First-principles data

According to perturbation theory for the dielectric response (r2SCAN), CaLiP in Pnma has an ε∞ (polaron model input) of 7.30.